wurtzite GaP, gap: HSE06, wavelength: 365, pitch: 164, height: 292 by an index that was given by hand (remark: with an index that was given by hand) => zone efficiency of a planar lens at 365 nm 12 %, film n at 365 nm 3.99, thin-film extinction coefficient (k) at λ = 365 nm 0.85